First-principles data

Within r2SCAN meta-GGA, CuMg17(CN2)18 in C2/m is found to have a unit cell volume (144 atoms) of 1560 Å³ and a volume per atom of 10.83 Å³.

Within DFT-LDA, PbCd4S5 in I4/mmm, tetragonal is found to have a unit cell volume (Z = 2) of 410.0 Å³.

ordered W0.5Mo0.5O3 in P21/c, monoclinic was studied in r2SCAN meta-GGA, where its unit cell volume (32 atoms) equals 426.9 Å³.

TlRhF4 in C2/c, monoclinic was studied in r2SCAN meta-GGA, where its unit cell volume (24 atoms) equals 355.9 Å³.